Calculated properties

compound  symmetry  functional  absorption of a small sphere in water (400 to 700 nm) [μm²/μm³]  absorption of a small sphere in water (700 to 1350 nm) [μm²/μm³]
scandium cobalt phosphide (ScCo4P2)  P42/mnm, no. 136  r2SCAN  16  3.9
Ti3NiRh2Ga3 intermetallic  P-62m, no. 189  r2SCAN  10  3.2